Computed values

Calculations on MnFeAs (#216) with DFT-r2SCAN (remark: doubtful) yield a volume of the conventional unit cell (Z = 4) of 174.4 Å³ and a volume per atom of 14.53 Å³.

With HSE06+D3(BJ), we obtain for ZrSn2S5Se (P3m1) a cell volume V (9 atoms) of 198.7 Å³.

Calculations on PbAl7 (#123) with BLYP yield a cell volume V (Z = 1) of 170.7 Å³.

With SevenNet-0 (machine-learned potential), we obtain for Sr2HfZrO6 (#38) a unit cell volume of 291.0 Å³ and a number of formula units Z of 2.

Calculations on LiC (#142) with PBEsol+D3(BJ) yield a volume of the conventional unit cell of 357.6 Å³, a number of formula units Z of 16 and a volume per atom of 11.17 Å³.

With DFT-PBEsol, we obtain for BaTa2O6 (barium metatantalate) (#123) a cell volume V (9 atoms) of 126.6 Å³.

Calculations on IrCoNiAl3 (Amm2) with DFT-PBEsol yield a cell volume (12 atoms) of 146.8 Å³.

Calculations on LaRu2B2 (#70) with DFT-r2SCAN yield a unit-cell volume of 604.8 Å³ and a number of atoms in the cell of 40.

With DFT-r2SCAN, we obtain for Fe13Ir3 (#123) a volume of the conventional unit cell (Z = 1) of 199.4 Å³ and a volume per atom of 12.46 Å³.

Calculations on BiBr (C2/m) with r2SCAN+rVV10 yield a unit-cell volume (16 atoms) of 556.2 Å³ and a volume per atom of 34.76 Å³.

Calculations on Y3Rh3Zn (#63) with DFT-r2SCAN yield a cell volume (28 atoms) of 567.3 Å³ and a volume per atom of 20.26 Å³.

Calculations on Zr3AlO (#63) with HSE12s yield a volume of the unit cell of 340.5 Å³ and a number of formula units Z of 4.

With SevenNet-l3i5+D3(BJ) (machine-learned potential), we obtain for In5GaSe4S2 (#8) a volume of the conventional unit cell (Z = 2) of 666.5 Å³.

Calculations on Mg4CBr4 (#139) with DFT-r2SCAN yield a unit cell volume of 357.8 Å³, a number of atoms in the cell of 18 and a volume per atom of 19.88 Å³.

With r2SCAN+rVV10, we obtain for Cs2CePaSe4 (#10) a unit cell volume of 272.2 Å³ and a number of formula units Z of 1.

With r2SCAN+rVV10, we obtain for Ag4Pd4Au2Po4Te7 (R-3m) a unit cell volume (hexagonal axes, 63 atoms) of 1532 Å³.

Calculations on TiPdSi (#189) with HSEsol yield a unit cell volume (Z = 3) of 128.9 Å³ and a volume per atom of 14.32 Å³.

With DFT-r2SCAN, we obtain for MgRuGa (#47) a volume of the conventional unit cell of 54.16 Å³, a number of atoms in the cell of 3 and a volume per atom of 18.05 Å³.

With r2SCAN+D3(BJ), we obtain for LaZnAsO (#166) a cell volume (hexagonal axes) of 460.8 Å³ and a number of formula units Z of 6.

Calculations on indium vanadate-III with PET-OMat-S+D3(BJ) (machine-learned potential) yield a volume of the unit cell of 335.0 Å³ and a number of formula units Z of 4.

Calculations on CoFe3O6 (#8) with DFT-r2SCAN yield a conventional cell volume (Z = 2) of 214.8 Å³.

Calculations on BaAgGa3 (Fmm2) with DFT-r2SCAN yield a unit cell volume of 459.1 Å³ and a number of atoms in the cell of 20.

Calculations on TiRhCu2Al8 (#89) with r2SCAN+D3(BJ)-ATM yield a volume of the unit cell (Z = 1) of 183.2 Å³ and a volume per atom of 15.27 Å³.

Calculations on C15 CaAl2 (Fd-3m) with revTPSS yield a cell volume V of 503.5 Å³, a number of formula units Z of 8 and a volume per atom of 20.98 Å³.